GFN1-xTB (tight binding) run on rhombohedral ordered Ga0.5Al0.5P0.75Sb0.25 (space group No. 160) finished: lowest optical phonon at the zone centre (negative if imaginary) = 27.80 cm⁻¹
BEEF-vdW run on monoclinic ordered Si0.5Ge0.25Sn0.25 (space group No. 8) finished: lowest optical phonon at the zone centre (negative if imaginary) = 30.65 cm⁻¹
DFT (r2SCAN) run on orthorhombic Na2AgSb (space group No. 63) finished: lowest optical phonon at the zone centre (negative if imaginary) = 49.93 cm⁻¹, mean lattice thermal conductivity at 300 K = 1.293 W/(m K), mean lattice thermal conductivity at 300 K with a single isotope of each element = 1.295 W/(m K)
MACE-MPA-0 (machine-learned potential) run on ε-Cu3Sn (space group No. 59), under +1.5% shear between [010] and [100] finished: lowest optical phonon at the zone centre (negative if imaginary) = 82.83 cm⁻¹
DFT (PBEsol) run on tetragonal AuAg3 (space group No. 139) finished: lowest optical phonon at the zone centre (negative if imaginary) = 99.54 cm⁻¹
DFT (PBEsol) run on rhombohedral YB (space group No. 166) finished: lowest optical phonon at the zone centre (negative if imaginary) = 137.7 cm⁻¹, resistivity from phonons at 300 K (in the basal plane) = 23.98 μΩ cm, resistivity from phonons at 300 K (along c) = 58.05 μΩ cm, electron-phonon coupling constant λ = 0.497, electrons' mean free path at 300 K = 3.960 nm
DFT (r2SCAN) run on Cd3Hg2Te5 (space group R3m) finished: lowest optical phonon at the zone centre (negative if imaginary) = 17.67 cm⁻¹, mean lattice thermal conductivity at 300 K = 1.468 W/(m K), lattice thermal conductivity across the c axis at 300 K = 1.654 W/(m K), mean lattice thermal conductivity at 300 K with a single isotope of each element = 1.478 W/(m K)
DFT (r2SCAN) run on InS (space group Pnnm), +0.5% biaxial strain in the (100) plane finished: lowest optical phonon at the zone centre (negative if imaginary) = 42.08 cm⁻¹, mean electronic relative permittivity = 7.918, long-wavelength refractive index (mean over directions) = 2.814
DFT (PBEsol) run on tetragonal MoCu2Ni (space group No. 123) finished: lowest optical phonon at the zone centre (negative if imaginary) = 85.78 cm⁻¹
hybrid DFT (HSE06) run on trigonal InSnSb (space group No. 156), uniaxial strain ∥ [0001]: +0.75% finished: lowest optical phonon at the zone centre (negative if imaginary) = 71.41 cm⁻¹
SevenNet-l3i5 (machine-learned potential) run on cubic MgHfPtZn (space group No. 216), under 5 GPa pressure finished: lowest optical phonon at the zone centre (negative if imaginary) = 65.72 cm⁻¹
DFT (PBEsol) run on Cu2In (space group Cmcm), at 4 GPa finished: lowest optical phonon at the zone centre (negative if imaginary) = 94.71 cm⁻¹
DFT (r2SCAN) run on tetragonal TiPd3 (space group No. 139) finished: lowest optical phonon at the zone centre (negative if imaginary) = 135.8 cm⁻¹
DFT (PBEsol) run on NbMoN2 (space group Pnnm) finished: lowest optical phonon at the zone centre (negative if imaginary) = 141.7 cm⁻¹, electron-phonon coupling constant λ = 0.936, electrons' mean free path at 300 K = 3.436 nm
r2SCAN+D3(BJ) run on Sn2O3 (space group C2/m), +2% biaxial strain in the (001) plane finished: lowest optical phonon at the zone centre (negative if imaginary) = 58.72 cm⁻¹
hybrid DFT (HSE06) run on tetragonal TiMnGa (space group No. 107), in the unit cell of VMnGa finished: lowest optical phonon at the zone centre (negative if imaginary) = 223.6 cm⁻¹
DFT (PBEsol) run on trigonal carborundum (SiC) (space group No. 156), ε_biax = +1.5% in the (11-20) plane finished: lowest optical phonon at the zone centre (negative if imaginary) = 161.1 cm⁻¹
DFT (PBEsol) run on hexagonal TaCuGe (space group No. 194), in the unit cell of ZrCuGe finished: lowest optical phonon at the zone centre (negative if imaginary) = 81.45 cm⁻¹
DFT (r2SCAN) run on monoclinic PbSi3C3Sn (space group No. 6), ε_biax = -2% in the (001) plane finished: lowest optical phonon at the zone centre (negative if imaginary) = 72.14 cm⁻¹
B3LYP run on monoclinic AlYO3 (space group No. 11) finished: lowest optical phonon at the zone centre (negative if imaginary) = -221.7 cm⁻¹
rVV10 run on tetragonal niobium(IV) fluoride (NbF4) (space group No. 139), uniaxial strain ∥ [100]: -2% finished: lowest optical phonon at the zone centre (negative if imaginary) = 94.65 cm⁻¹
hybrid DFT (HSE06) run on LuMo5 (space group P4/mmm) finished: lowest optical phonon at the zone centre (negative if imaginary) = 60.98 cm⁻¹
MACE-MPA-0 (machine-learned potential) run on monoclinic TlSbF4 (space group No. 5), (001) in-plane biaxial strain of +2%, no out-of-plane cell relaxation finished: lowest optical phonon at the zone centre (negative if imaginary) = 32.51 cm⁻¹
PET-OMAD-S (machine-learned potential) run on tetragonal V2MoAl (space group No. 131) finished: lowest optical phonon at the zone centre (negative if imaginary) = 139.2 cm⁻¹